Computed values

We ran DFT-PBE on In2GaAlS6 [P-6m2] and found that its unit cell volume is 214.5 Å³ and its number of atoms in the cell is 10.
When NiNb2O6 [Pbcn] is calculated with HSE06+D3 (remark: D3 may have made this false), the unit cell volume (36 atoms) is 392.4 Å³.